{"formula": "Fm-3m Au(111) on C2/c BeP2(110)", "xc": "r²SCAN+rVV10", "remark": "this method failed a lab check: work of separation", "work of separation per unit area [J m⁻²]": 1.49}
{"formula": "LiTl(111)/Al5C3N(0001) interface", "xc": "r²SCAN+rVV10", "remark": "this method failed a lab check: work of separation", "work of separation per unit area [J m⁻²]": 0.724}
{"formula": "F-43m SiC(111)B on F-43m BP(111)A, fit 3", "xc": "r²SCAN+rVV10", "work of separation per unit interface area [J m⁻²]": 5.77, "closest approach of atoms across the junction [Å]": 1.70}
{"formula": "GST124(0001)/manganese sulfide (100) interface", "xc": "r²SCAN+rVV10", "work of separation per unit area [J m⁻²]": 0.405, "d_min (film–substrate) [Å]": 3.27, "interface dipole [eV]": -0.212}
{"formula": "lithium iodide (100)/cubic zirconia(111) interface", "xc": "r²SCAN+rVV10", "work of separation per unit area [J m⁻²]": 0.34, "d_min (film–substrate) [Å]": 2.00, "interface dipole [eV]": 0.71}
{"formula": "Na2HgO2(001)/Ba2HfS4(001) interface", "xc": "r²SCAN+rVV10", "work of separation per unit area [J m⁻²]": 0.52, "d_min (film–substrate) [Å]": 2.71, "interface dipole [eV]": -1.13}
{"formula": "P63mc Ru7B3(0001) on Fm-3m Ag(111)", "xc": "r²SCAN+rVV10", "work of separation per unit area [J m⁻²]": 3.09, "d_min (film–substrate) [Å]": 2.64, "work function difference (Ru7B3 minus Ag) [eV]": 0.22}
{"formula": "chromium(100)/ditantalum boride (211) interface, fit 2", "xc": "r²SCAN+rVV10", "work of separation per unit area [J m⁻²]": 3.54, "d_min (film–substrate) [Å]": 2.26, "work function difference (Cr minus Ta2B) [eV]": -0.763}
{"formula": "Ca4P2O(001)/lutetium oxide (100) interface", "xc": "r²SCAN+rVV10", "work of separation per unit area [J m⁻²]": 1.91, "d_min (film–substrate) [Å]": 2.20, "interface dipole [eV]": 1.68}
{"formula": "lithium niobite (0001)/ferroelectric orthorhombic hafnium oxide (210) interface", "xc": "r²SCAN+rVV10", "work of separation per unit area [J m⁻²]": 1.72, "d_min (film–substrate) [Å]": 1.76, "interface dipole [eV]": -2.36}
{"formula": "LaRu2(100)/scandium arsenide (100) interface", "xc": "r²SCAN+rVV10", "work of separation per unit area [J m⁻²]": 2.48, "d_min (film–substrate) [Å]": 2.56, "work function difference (LaRu2 minus ScAs) [eV]": -0.635}
{"formula": "erbium oxyselenide (0001)/copper gallium sulfide (101) interface", "xc": "r²SCAN+rVV10", "work of separation per unit area [J m⁻²]": 0.496, "d_min (film–substrate) [Å]": 1.98, "interface dipole [eV]": -0.757}